Simulation summary

r2SCAN+rVV10 predicts that Ba4 Bi1 O1 Sb1 [I4mm, No. 107] (at 600 K) has a κL along a of 0.77 W/mK, a b-axis lattice thermal conductivity of 0.77 W/mK and a κL along c of 0.49 W/mK.